First-principles data

Q: What does DFT (r2SCAN) give for AuZn6Ga2 (Immm)?
A: The 5d-projected electron count per Au site in the occupied bands is 9.8, the barycentre of the filled part of the Au 5d band referenced to the Fermi energy is -5.17 eV, the 3d-projected electron count per Zn site in the occupied bands is 10, the barycentre of the filled part of the Zn 3d band referenced to the Fermi energy is -7.48 eV, the 4s-projected electron count per Ga site in the occupied bands is 1.6 and the barycentre of the filled part of the Ga 4s band referenced to the Fermi energy is -6.78 eV.

Q: What does DFT (r2SCAN) give for Mg3Au2Al7 (R-3m)?
A: The 5d-projected electron count per Au site in the occupied bands is 9.6, the barycentre of the filled part of the Au 5d band referenced to the Fermi energy is -6.00 eV, the 3p-projected electron count per Al site in the occupied bands is 2.6 and the barycentre of the filled part of the Al 3p band referenced to the Fermi energy is -3.99 eV.

Task: estimate the r2SCAN+rVV10 result for C10H7F3O3 (P-1).
Answer: 2p-projected electron count per F site in the occupied bands 5.2 and centroid of the occupied F 2p PDOS (E_VBM = 0) -6.13 eV

Task: estimate the r2SCAN+U+rVV10 result for MnSb2H4F16 (P-1).
Answer: 3d-projected electron count per Mn site in the occupied bands 5.1, centroid of the occupied Mn 3d PDOS (E_VBM = 0) -1.45 eV, 5s-projected electron count per Sb site in the occupied bands 0.6, centroid of the occupied Sb 5s PDOS (E_VBM = 0) -9.16 eV, 5p-projected electron count per Sb site in the occupied bands 0.8 and centroid of the occupied Sb 5p PDOS (E_VBM = 0) -5.81 eV

Q: What does DFT (r2SCAN) give for Ti2Zn (Cmcm)?
A: The 3d-projected electron count per Ti site in the occupied bands is 3.1, the barycentre of the filled part of the Ti 3d band referenced to the Fermi energy is -1.23 eV, the 3d-projected electron count per Zn site in the occupied bands is 9.9 and the barycentre of the filled part of the Zn 3d band referenced to the Fermi energy is -7.18 eV.

Q: What does DFT (r2SCAN) give for Ge2As2O7 (P-1)?
A: The 4s-projected electron count per Ge site in the occupied bands is 0.6, the centroid of the occupied Ge 4s PDOS (E_VBM = 0) is -7.98 eV, the 4p-projected electron count per Ge site in the occupied bands is 1.0, the centroid of the occupied Ge 4p PDOS (E_VBM = 0) is -4.64 eV, the 4s-projected electron count per As site in the occupied bands is 1.4 and the centroid of the occupied As 4s PDOS (E_VBM = 0) is -6.47 eV.

Q: What does DFT (r2SCAN) give for TlGeF5 (C2/c)?
A: The 6s-projected electron count per Tl site in the occupied bands is 1.9, the centroid of the occupied Tl 6s PDOS (E_VBM = 0) is -1.19 eV, the 6p-projected electron count per Tl site in the occupied bands is 0.4, the centroid of the occupied Tl 6p PDOS (E_VBM = 0) is -3.32 eV, the 4s-projected electron count per Ge site in the occupied bands is 0.5 and the centroid of the occupied Ge 4s PDOS (E_VBM = 0) is -8.09 eV.

Task: estimate the DFT (r2SCAN) result for pyrochlore Bi2Zr2O7.
Answer: 2p-projected electron count per O site in the occupied bands 5.0 and centroid of the occupied O 2p PDOS (E_VBM = 0) -1.97 eV

Q: What does DFT (r2SCAN) give for Pd3PtAu4 (I4/mmm)?
A: The 4d-projected electron count per Pd site in the occupied bands is 9.4, the barycentre of the filled part of the Pd 4d band referenced to the Fermi energy is -2.08 eV, the 5d-projected electron count per Pt site in the occupied bands is 9.2, the barycentre of the filled part of the Pt 5d band referenced to the Fermi energy is -2.29 eV, the 5d-projected electron count per Au site in the occupied bands is 9.7 and the barycentre of the filled part of the Au 5d band referenced to the Fermi energy is -4.05 eV.

Task: estimate the DFT (r2SCAN) result for Sr2TcH6 (Fm-3m).
Answer: 4d-projected electron count per Tc site in the occupied bands 6.4 and 1s-projected electron count per H site in the occupied bands 1.4

Task: estimate the DFT (r2SCAN) result for BaUTiO6 (P21/c).
Answer: 5p-projected electron count per Ba site in the occupied bands 5.9, centroid of the occupied Ba 5p PDOS (E_VBM = 0) -10.50 eV, 6d-projected electron count per U site in the occupied bands 1.7, centroid of the occupied U 6d PDOS (E_VBM = 0) -3.46 eV, 5f-projected electron count per U site in the occupied bands 2.5 and centroid of the occupied U 5f PDOS (E_VBM = 0) -1.93 eV

Q: What does r2SCAN+U give for Sr2YBiCu2O7 (Ima2)?
A: The 3d-projected electron count per Cu site in the occupied bands is 9.2, the centroid of the occupied Cu 3d PDOS (E_VBM = 0) is -3.88 eV, the 2p-projected electron count per O site in the occupied bands is 5.2 and the centroid of the occupied O 2p PDOS (E_VBM = 0) is -2.86 eV.

Task: estimate the DFT (r2SCAN) result for GaAl8 (I4/mmm).
Answer: 4s-projected electron count per Ga site in the occupied bands 1.2, barycentre of the filled part of the Ga 4s band referenced to the Fermi energy -5.81 eV, 4p-projected electron count per Ga site in the occupied bands 2.1, barycentre of the filled part of the Ga 4p band referenced to the Fermi energy -4.46 eV, 3p-projected electron count per Al site in the occupied bands 2.0 and barycentre of the filled part of the Al 3p band referenced to the Fermi energy -4.60 eV

Task: estimate the DFT (r2SCAN) result for Hf2ZrTiN4 (P2/m).
Answer: 5d-projected electron count per Hf site in the occupied bands 2.3, barycentre of the filled part of the Hf 5d band referenced to the Fermi energy -4.96 eV, 4d-projected electron count per Zr site in the occupied bands 2.5, barycentre of the filled part of the Zr 4d band referenced to the Fermi energy -4.44 eV, 3d-projected electron count per Ti site in the occupied bands 2.6 and barycentre of the filled part of the Ti 3d band referenced to the Fermi energy -3.23 eV

Task: estimate the DFT (r2SCAN) result for K2Cr2HAsO10 (P3221).
Answer: 4s-projected electron count per As site in the occupied bands 0.5, centroid of the occupied As 4s PDOS (E_VBM = 0) -8.98 eV, 4p-projected electron count per As site in the occupied bands 1.2, centroid of the occupied As 4p PDOS (E_VBM = 0) -4.92 eV, 2p-projected electron count per O site in the occupied bands 4.7 and centroid of the occupied O 2p PDOS (E_VBM = 0) -2.02 eV

Task: estimate the DFT (r2SCAN) result for La2TiCo16 (R3m).
Answer: 5d-projected electron count per La site in the occupied bands 2.6, barycentre of the filled part of the La 5d band referenced to the Fermi energy -2.78 eV, 4f-projected electron count per La site in the occupied bands 0.2, barycentre of the filled part of the La 4f band referenced to the Fermi energy -1.90 eV, 3d-projected electron count per Ti site in the occupied bands 3.0 and barycentre of the filled part of the Ti 3d band referenced to the Fermi energy -2.64 eV

Task: estimate the DFT (r2SCAN) result for Y3ZnC (Pm-3m).
Answer: 4d-projected electron count per Y site in the occupied bands 2.0, barycentre of the filled part of the Y 4d band referenced to the Fermi energy -1.60 eV, 3d-projected electron count per Zn site in the occupied bands 10, barycentre of the filled part of the Zn 3d band referenced to the Fermi energy -6.58 eV, 2p-projected electron count per C site in the occupied bands 3.4 and barycentre of the filled part of the C 2p band referenced to the Fermi energy -2.01 eV

Task: estimate the DFT (r2SCAN) result for La3Pd4Ga4 (Immm).
Answer: 5d-projected electron count per La site in the occupied bands 1.9, barycentre of the filled part of the La 5d band referenced to the Fermi energy -2.33 eV, 4f-projected electron count per La site in the occupied bands 0.2, barycentre of the filled part of the La 4f band referenced to the Fermi energy -1.69 eV, 4d-projected electron count per Pd site in the occupied bands 9.2 and barycentre of the filled part of the Pd 4d band referenced to the Fermi energy -3.33 eV

Q: What does DFT (r2SCAN) give for Ti2FeCo (P4/mmm)?
A: The 3d-projected electron count per Ti site in the occupied bands is 2.9, the barycentre of the filled part of the Ti 3d band referenced to the Fermi energy is -2.23 eV, the 3d-projected electron count per Fe site in the occupied bands is 6.9, the barycentre of the filled part of the Fe 3d band referenced to the Fermi energy is -1.94 eV, the 3d-projected electron count per Co site in the occupied bands is 7.8 and the barycentre of the filled part of the Co 3d band referenced to the Fermi energy is -2.58 eV.

Task: estimate the r2SCAN+rVV10 result for C17H15BrO4 (P-1).
Answer: 2p-projected electron count per C site in the occupied bands 2.8, centroid of the occupied C 2p PDOS (E_VBM = 0) -4.49 eV, 1s-projected electron count per H site in the occupied bands 0.7, centroid of the occupied H 1s PDOS (E_VBM = 0) -5.21 eV, 2p-projected electron count per O site in the occupied bands 4.5 and centroid of the occupied O 2p PDOS (E_VBM = 0) -3.62 eV

Task: estimate the r2SCAN+U+rVV10 result for LaFe2Br8 (Cm).
Answer: 5d-projected electron count per La site in the occupied bands 1.6, 4f-projected electron count per La site in the occupied bands 0.2, centroid of the occupied La 4f PDOS (E_VBM = 0) -1.71 eV, 3d-projected electron count per Fe site in the occupied bands 6.1, centroid of the occupied Fe 3d PDOS (E_VBM = 0) -4.84 eV and 4p-projected electron count per Br site in the occupied bands 5.4

Q: What does r2SCAN+rVV10 give for C16H13FO3S (P-1)?
A: The 3p-projected electron count per S site in the occupied bands is 1.7, the centroid of the occupied S 3p PDOS (E_VBM = 0) is -7.33 eV, the 2p-projected electron count per F site in the occupied bands is 5.3 and the centroid of the occupied F 2p PDOS (E_VBM = 0) is -5.78 eV.

Q: What does DFT (r2SCAN) give for CuCrHfS4 (P2/m)?
A: The 3d-projected electron count per Cu site in the occupied bands is 9.7, the centroid of the occupied Cu 3d PDOS (E_VBM = 0) is -1.86 eV, the 3d-projected electron count per Cr site in the occupied bands is 4.7, the centroid of the occupied Cr 3d PDOS (E_VBM = 0) is -2.67 eV, the 5d-projected electron count per Hf site in the occupied bands is 2.6 and the 3p-projected electron count per S site in the occupied bands is 4.7.

Q: What does r2SCAN+rVV10 give for CdMoTeO6 (P-421m)?
A: The 4d-projected electron count per Cd site in the occupied bands is 9.9, the centroid of the occupied Cd 4d PDOS (E_VBM = 0) is -5.90 eV, the 4d-projected electron count per Mo site in the occupied bands is 3.4, the centroid of the occupied Mo 4d PDOS (E_VBM = 0) is -3.83 eV, the 5s-projected electron count per Te site in the occupied bands is 1.4 and the centroid of the occupied Te 5s PDOS (E_VBM = 0) is -7.58 eV.